Calculated properties

[G₀W₀@r2SCAN, before the exciton] orthorhombic perovskite CaHfO3: theoretical QP gap E_g (G₀W₀, no e–h interaction) = 6.89 eV